Calculated properties

ordered Ba$_{0.5}$Ca$_{0.5}$HN (I4$_{1}$md, no. 109) was studied in DFT-r2SCAN (remark: doubtful: the cell and its end members may not have kept one structure), where its mixing energy relative to BaHN and CaHN in the I4mm structure equals 65.78 meV atom⁻¹.